Y2PdN2 (I4/mmm, no. 139) / DFT-r2SCAN / minimum palladium–nitrogen bond distance d_min 2.11 Å / minimum yttrium–nitrogen bond distance d_min 2.30 Å
Ca3Rh2Ga3 (Pnma, no. 62) / DFT-r2SCAN / C11 93.6 GPa / C12 59.7 GPa / C13 49.9 GPa / C22 129 GPa / C23 47.1 GPa / C33 74.5 GPa
CsRbGeBr4 (I4mm, no. 107), (110)-plane biaxial strain: +1% / DFT-r2SCAN / relative change in the (110) interplanar spacing -0.744 %
CsHf11Bi3 (P-3m1) / r²SCAN+rVV10 / D_calc 11.39 g/cm3 / energy above the convex hull of competing phases 7 meV atom⁻¹ / energy of cohesion 5.63 eV per atom / DOS at the Fermi level 0.52 per eV per atom
(010) CaCoTe2O8 surface (Cmmm, no. 65), terminated by 2 O over CaCoTe2O4, from the bulk band edges / DFT-HSE06 / VBM depth below vacuum 7.39 eV
B4 zinc monoxide, chlorine dopant on an oxygen site next to a vacancy on the zinc sublattice / DFT-r2SCAN / complex binding energy (Cl(O)[+1] + V(Zn)[0] → (Cl(O)-V(Zn))[+1], isolated defects minus complex) 1.24 eV / complex binding energy (Cl(O)[+1] + V(Zn)[−1] → (Cl(O)-V(Zn))[0], isolated defects minus complex) 1.57 eV / complex binding energy (Cl(O)[+1] + V(Zn)[−2] → (Cl(O)-V(Zn))[−1], isolated defects minus complex) 1.87 eV
SrCa2Te3 (Immm), at 300 K / r²SCAN+rVV10 / median mean free path of heat-carrying phonons 42 nm / median group velocity v_g of the heat carriers 1.9 km s⁻¹ / median phonon lifetime (heat-carrying modes) 19 ps
CaFe2O4-type strontium indium oxide / DFT-r2SCAN / largest phonon frequency in the Brillouin zone 607 cm-1 / highest Γ-point LO phonon wavenumber 607 cm-1 / ⟨ω_ph⟩ 297 cm-1 / Debye temperature from the mean phonon frequency 570 K / maximum phonon gap 21 cm-1 / E_ZPE 55.3 meV atom⁻¹
HfAg5 (P4/mmm, no. 123), (001)-plane biaxial strain: +2% / DFT-PBEsol / lowest zone-centre optic mode frequency (negative when imaginary) 61.47 cm-1
RuRhZnGe (F-43m, no. 216) / DFT-r2SCAN / density of states at the Fermi energy 0.28 per eV per atom
NaCa3AlAs2Se2 (C2/c, no. 15), neutral vacancy on the selenium sublattice, Se-rich growth conditions / r²SCAN+rVV10 / E_f 5.21 eV
TiPd3Au2 (Cmmm) / DFT-r2SCAN / D(E_F) with spin-orbit interaction 0.48 per eV per atom
La3NbO7 (Cmcm, no. 63) / r²SCAN+D3(BJ)-ATM / theoretical E_gap 3.34 eV; vs experiment: La3NbO7 (phase not stated): band gap 3.9 eV (powder)
Tilden's reagent (P21/c, no. 14) / r²SCAN+rVV10 / effective mass of electrons 3.80 m_0
LiPaSnS4 (Imma) / r²SCAN + SOC / spin splitting of the valence band 0.00 meV / k-linear spin-splitting coefficient of the valence band 0.00 eV Å / magnitude of the conduction-band spin splitting 0.00 meV / coefficient α of the linear-in-k spin splitting in the conduction band 0.00 eV Å
Cm6WO12 (R-3, no. 148) / DFT-r2SCAN / effective mass of electrons 7.70 m_0
melt-quenched amorphous 79.5SiO2–20.5B2O3 (mol%) / r²SCAN+rVV10 (remark: a learned potential made the glass) / dielectric constant (electronic part) 2.11 / static dielectric constant κ 3.57
alpha-lanthanum metaborate, magnesium dopant on a lanthanum site / DD-RSH-CAM (remark: further charges may be stable) / (0/−1) level relative to the valence band maximum 2.53 eV / (0/−1) level's depth below the conduction band minimum 7.10 eV
titanium(III) oxyfluoride (Pmmn, no. 59) / DFT-HSE06 / theoretical E_gap 2.32 eV
LaZnSbTe (P-3m1) / r²SCAN+rVV10 / energy above the convex hull of competing phases 177 meV atom⁻¹ / DOS at the Fermi level 0.03 per eV per atom
ErZrBi (P4/nmm, no. 129) / DFT-r2SCAN / spin polarization around the Fermi energy -68.69 % / largest local magnetic moment (spin contribution) 2.513 Bohr magnetons
BaY2S4 (P-4m2, no. 115) / r²SCAN+rVV10 / D_calc 4.45 g/cm3 / energy above the convex hull of competing phases 142 meV atom⁻¹ / energy of cohesion 5.69 eV per atom; vs experiment: BaY2S4 (CaFe2O4 type, Pnma): density 4.03 g/cm³ (X-ray density)
Na3Dy3SnSe8 (R-3m, no. 166) / r²SCAN+rVV10 shifted to the HSE06 gap (remark: 4f levels left out) / theoretical optical absorption onset relative to E_g 0.03 eV / direct absorption onset at α = 10 μm⁻¹ 2.69 eV / absorption coefficient at 589 nm from direct transitions 3.7 per μm / ideal solar conversion efficiency of a 0.5 micron thick PV cell without phonon-assisted absorption 22.8 %
V4CrFe (P4/mmm) / DFT-HSE06 / B_0 243 GPa
C9H21ClF3N3Si (R3c) / r²SCAN+rVV10 / volume per atom 8.2 Å³/atom
EuTa2O6 (Pnma, no. 62) / DFT-r2SCAN / B_0 145 GPa
Ca2ZnO3 (Cmc21), N on O's site, site 4a at 0 0.37 0.05 / r²SCAN with HSE06 band edges / number of unpaired electrons per defect of charge +3 2 / number of unpaired electrons per defect of charge +2 1 / number of unpaired electrons per defect of charge 0 1 / number of unpaired electrons per defect of charge -1 0.00
Pt3Si (P4/mbm, no. 127) / DFT-r2SCAN / interband ε_2 at 0.5 eV 35 / interband ε_2 at 0.75 eV 42 / interband ε_2 at 1 eV 45 / interband ε_2 at 1.25 eV 42 / interband ε_2 at 1.5 eV 40 / interband ε_2 at 2 eV 28
CsBa2Ta3O10 (P4/mmm, no. 123) / DFT-r2SCAN / cesium electric field gradient (V_zz) 2.37 ×10²¹ V/m² / quadrupole asymmetry parameter for cesium 0.00 / magnitude of e²qQ/h at the Cs site 0.196 MHz / highest ν_NQR(Cs) 0.042 MHz / barium electric field gradient (V_zz) 2.85 ×10²¹ V/m² / quadrupole asymmetry parameter for barium 0.00
FrNp2O6 (P-1, no. 2) / r²SCAN+U / formation enthalpy -2.95 eV per atom
Y2ZrCu6 (P6/mmm) / r²SCAN+D3(BJ)-ATM+SOC / formation enthalpy -0.17 eV per atom
Sr2CuWO6 (I4/mmm) / DFT-r2SCAN / minimum copper–oxygen bond distance d_min 1.91 Å / minimum tungsten–oxygen bond distance d_min 1.91 Å / minimum strontium–oxygen bond distance d_min 2.78 Å